Q: What does PBEsol give for SnGeSTe (Pm)?
A: The unit cell volume (4 atoms) is 108.2 Å³ and the volume per atom is 27.04 Å³.

Task: estimate the PBEsol result for IrPt (R-3m).
Answer: unit-cell volume (hexagonal axes) 87.18 Å³, number of atoms in the cell 6 and volume per atom 14.53 Å³

Task: estimate the LDA result for TiGeO4 (Cmmm).
Answer: unit cell volume 115.4 Å³, number of formula units Z 2 and volume per atom 9.615 Å³

Q: What does LAK give for NaYTe4O10 (P42/nbc)?
A: The volume of the unit cell is 1106 Å³, the number of formula units Z is 4 and the volume per atom is 17.28 Å³.

Task: estimate the HSE06 result for ScGaAlP3 (C222).
Answer: volume of the unit cell (24 atoms) 535.4 Å³

Task: estimate the PBE+D3 result for Al2PAs (R3m).
Answer: cell volume (hexagonal axes) 262.5 Å³ and number of formula units Z 3

Q: What does WC give for SiGe (R-3m)?
A: The volume of the conventional unit cell (hexagonal axes) is 260.6 Å³, the number of formula units Z is 6 and the volume per atom is 21.71 Å³.

Q: What does r2SCAN give for Mn2Pd4InPb (R-3m)?
A: The unit cell volume (hexagonal axes) is 401.7 Å³ and the number of atoms in the cell is 24.

Q: What does HISS give for MgCoNi3O8 (R-3m)?
A: The conventional cell volume (hexagonal axes, 39 atoms) is 386.5 Å³ and the volume per atom is 9.909 Å³.

Q: What does MACE-MPA-0 (machine-learned potential) give for Ti2Rh2CoNi3 (Fmmm)?
A: The volume of the conventional unit cell is 409.2 Å³ and the number of formula units Z is 4.

Task: estimate the r2SCAN result for Co5Cu2 (C2/m).
Answer: cell volume (14 atoms) 153.9 Å³ and volume per atom 11.00 Å³

Q: What does PBEsol give for SrMgTi2N4 (P4mm)?
A: The unit cell volume (8 atoms) is 106.2 Å³ and the volume per atom is 13.28 Å³.

Task: estimate the HSE06 result for CaPtGeSi2 (Fmm2).
Answer: volume of the unit cell 366.1 Å³ and number of formula units Z 4

Task: estimate the MACE-MPA-0 (machine-learned potential) result for Ga4AlP4As (Imm2).
Answer: conventional cell volume 427.6 Å³, number of formula units Z 2 and volume per atom 21.38 Å³

Task: estimate the PBE result for chalcopyrite ZnSiAs2 (I-42d).
Answer: unit cell volume (16 atoms) 356.1 Å³

Task: estimate the PET-OMat-S (machine-learned potential) result for kesterite-type Cu2ZnSnS4.
Answer: volume of the unit cell (16 atoms) 325.5 Å³ and volume per atom 20.34 Å³

Q: What does r2SCAN give for Nb6CrRu (I4/mmm)?
A: The unit cell volume (16 atoms) is 265.6 Å³ and the volume per atom is 16.60 Å³.

Q: What does MACE-MPA-0 (machine-learned potential) give for Heusler TaCo2Al?
A: The conventional cell volume is 206.5 Å³ and the number of atoms in the cell is 16.

Q: What does r2SCAN give for WP (P-6m2)?
A: The conventional cell volume is 28.92 Å³, the number of atoms in the cell is 2 and the volume per atom is 14.46 Å³.

Q: What does PBE give for MnRuPt3Ni3 (P4mm)?
A: The conventional cell volume (8 atoms) is 108.1 Å³.

Task: estimate the r2SCAN+rVV10 result for TiVMoTe6 (Cm).
Answer: cell volume (18 atoms) 468.8 Å³

Task: estimate the PBE result for CaInCo2Al8 (Cmmm).
Answer: volume of the conventional unit cell 438.7 Å³ and number of atoms in the cell 24

Q: What does MACE-MPA-0 (machine-learned potential) give for Nb4Rh4Sn3Sb (P-43m)?
A: The unit cell volume (12 atoms) is 239.2 Å³ and the volume per atom is 19.94 Å³.

Task: estimate the r2SCAN result for MgGeP2 (I-42d).
Answer: unit cell volume 352.5 Å³ and number of atoms in the cell 16